{"formula": "As4Ba3Si2", "sg": "#15", "xc": "HSE06", "theoretical band gap [eV]": 1.32}
{"formula": "CrCu4SeTe3", "sg": "#8", "xc": "r2SCAN", "remark": "doubtful: it includes the strain energy of another functional's geometry", "formation energy [eV per atom]": -0.16}
{"formula": "BaAg2MgV2O8", "sg": "P-3", "xc": "r2SCAN", "hole mass (in the ab plane) [m_e]": 2.1}
{"formula": "CCTO (CaCu3O12Ti4)", "case": "neutral vacancy on the Ti sublattice, Ti-rich limit", "xc": "r2SCAN", "formation energy [eV]": 12.68}
{"formula": "AcCeO2Sb", "sg": "#107", "case": "121Sb Mössbauer parameters", "xc": "r2SCAN", "isomer shift against InSb (Sb) [mm/s]": 0.14, "quadrupole coupling (Sb) [mm/s]": 9.30, "field gradient Vzz (Sb) [×10²¹ V/m²]": -21.2, "field gradient's asymmetry (Sb)": 0.22}
{"formula": "C4CdHgN4S4", "sg": "#82", "case": "-3% uniaxial strain parallel to [100]", "experiment": "unstrained C4CdHgN4S4 (I-4): refractive index = 2.003 (at 530 nm, in the basal plane, 300 K)", "xc": "PBEsol", "lowest optical phonon at the zone centre (negative if imaginary) [cm⁻¹]": 29.96, "mean electronic relative permittivity": 3.410, "long-wavelength refractive index (mean over directions)": 1.847}
{"formula": "CsScSe2", "sg": "P-3m1", "xc": "PBEsol", "volume [Å³ per atom]": 28.3}
{"formula": "BF6InSn", "sg": "#5", "xc": "r²SCAN+rVV10", "formation energy [eV per atom]": -2.57}
{"formula": "BaBi3Fe3TiO12", "sg": "R3", "xc": "r²SCAN+U", "volume [Å³ per atom]": 12.7}
{"formula": "BMg3N3", "sg": "#176", "xc": "r2SCAN", "isochoric specific heat at 298 K [J/(g K)]": 0.902}
{"formula": "Ca10(PO4)6S", "sg": "P-3", "xc": "r2SCAN", "mean on site force constant (Ca) [N/m]": 119, "mean on site force constant (P) [N/m]": 1026, "mean on site force constant (O) [N/m]": 329, "mean on site force constant (S) [N/m]": 90}
{"formula": "Y4Pt2Ag", "sg": "R-3m", "xc": "r2SCAN", "states at the Fermi level per eV per atom of its element (Y 4d)": 0.73, "states at the Fermi level per eV per atom of its element (Pt 5d)": 0.18, "states at the Fermi level per eV per atom of its element (Ag 4d)": 0.086}